formula; space group; method; energy above hull [meV/atom]; density [g/cm³]; formation energy with spin-orbit coupling [eV/atom]
LiNiO6Pt2; C2/m; r2SCAN+U; 69; 7.95; -1.028